crystal & space group & theory & result \\
\hline
HgP2 & P63/mmc & rVV10 & unit cell volume 142.8 Å³; number of formula units Z 2 \\
Ba8Bi6O21 & P-1 & DFT (r2SCAN) & unit cell volume 1180 Å³; number of formula units Z 2 \\
Rb4SnSi2Te6 & C2 & DFT (r2SCAN) & unit cell volume 1017 Å³; number of formula units Z 2 \\
Chevrel-phase DyMo$_6$Se$_8$ & - & DFT (r2SCAN) & unit cell volume (hexagonal axes, 45 atoms) 924.3 Å³; volume per atom 20.54 Å³ \\
tetragonal Rb$_2$GeH$_5$F & I4mm, tetragonal & DFT-LDA & unit cell volume (Z = 2) 253.4 Å³ \\
Th2Ru2Pb & Cmmm & DFT (r2SCAN) & unit cell volume (Z = 2) 239.8 Å³; volume per atom 23.98 Å³ \\
Rb3Sc2AlSb3H3 & R3 & WC & unit cell volume (hexagonal axes, 36 atoms) 1038 Å³ \\
orthorhombic KNa$_2$H$_3$ & Immm, orthorhombic & MACE-MPA-0 (machine-learned potential) & unit cell volume 204.5 Å³; number of atoms in the cell 12 \\
rhombohedral ScLiO$_2$ & R$\bar{3}$m, rhombohedral & DFT-LDA & unit cell volume (hexagonal axes, Z = 3) 144.4 Å³; volume per atom 12.04 Å³ \\
trigonal Co$_3$Al$_2$Si & P$\bar{3}$m1, trigonal & PET-OMat-S (machine-learned potential) & unit cell volume 67.48 Å³; number of formula units Z 1 \\
tetragonal In$_2$GaAlN$_4$ & I$\bar{4}$, tetragonal & DFT (PBE) & unit cell volume 214.3 Å³; number of atoms in the cell 16; volume per atom 13.39 Å³ \\
orthorhombic MnFeNb$_4$O$_{12}$ & P2$_1$2$_1$2, orthorhombic & r²SCAN+U & unit cell volume 420.5 Å³; number of atoms in the cell 36 \\
monoclinic WMo$_3$SeTe$_7$ & Pm, monoclinic & PBE+D3(BJ) & unit cell volume 283.7 Å³; number of formula units Z 1; volume per atom 23.64 Å³ \\
hexagonal Pd$_5$In & P$\bar{6}$2m, hexagonal & r²SCAN+rVV10 & unit cell volume 92.36 Å³; number of atoms in the cell 6 \\
GaAs & - & vdW-DF-cx & unit cell volume (Z = 4) 188.2 Å³ \\
Mn3Ru3In2C2 & P4mm & MACE-MPA-0 (machine-learned potential) & unit cell volume (Z = 1) 133.6 Å³; volume per atom 13.36 Å³ \\
CdI2-type TiCl$_2$ & P$\bar{3}$m1, trigonal & r²SCAN+D4 & unit cell volume (Z = 1) 66.72 Å³ \\
chalcopyrite LiGaTe2 & I-42d & optB88-vdW & unit cell volume (16 atoms) 485.3 Å³ \\
tetragonal La$_2$PtO$_4$ & I4/mmm, tetragonal & DFT (PBEsol) & unit cell volume 207.0 Å³; number of atoms in the cell 14 \\
NiSnSb & F-43m & PET-OMat-S (machine-learned potential) & unit cell volume (12 atoms) 255.5 Å³ \\
orthorhombic SrCaMg$_4$Pt$_2$ & Amm2, orthorhombic & DFT (r2SCAN) & unit cell volume 380.5 Å³; number of formula units Z 2 \\
trigonal MgGe$_2$SnO$_5$ & P3m1, trigonal & r²SCAN+rVV10 & unit cell volume (Z = 1) 133.1 Å³ \\
tetragonal PdCuSn$_4$ & P4/mmm, tetragonal & r²SCAN+SOC & unit cell volume (6 atoms) 134.3 Å³; volume per atom 22.38 Å³ \\
BeF2 & I-42d & hybrid DFT (HSE06) & unit cell volume (12 atoms) 161.4 Å³ \\
orthorhombic TiNbMoCo & Imm2, orthorhombic & r²SCAN+rVV10 & unit cell volume 119.0 Å³; number of atoms in the cell 8; volume per atom 14.87 Å³ \\
trigonal Bi$_2$Te$_3$ & P$\bar{3}$1c, trigonal & r²SCAN+D4 & unit cell volume 2591 Å³; number of formula units Z 14 \\
monoclinic NaGaAs & C2/m, monoclinic & hybrid DFT (HSE06) & unit cell volume (Z = 4) 281.0 Å³ \\
rhombohedral Mo$_5$Al$_2$ & R$\bar{3}$m, rhombohedral & DFT (PBEsol) & unit cell volume (hexagonal axes, Z = 3) 318.8 Å³; volume per atom 15.18 Å³ \\
tetragonal LaNiZn$_4$Ge$_2$ & P4/mmm, tetragonal & DFT (r2SCAN) & unit cell volume 141.4 Å³; number of atoms in the cell 8 \\
tetragonal NaLiSeO$_4$ & I$\bar{4}$, tetragonal & SCAN0 & unit cell volume 201.5 Å³; number of atoms in the cell 14 \\
cubic Ti$_4$Co$_7$Ge$_4$ & P$\bar{4}$3m, cubic & DFT (r2SCAN) & unit cell volume (Z = 1) 190.3 Å³; volume per atom 12.69 Å³ \\
tetragonal KSbTe$_2$ & I4/mcm, tetragonal & r²SCAN+rVV10 & unit cell volume (16 atoms) 564.6 Å³ \\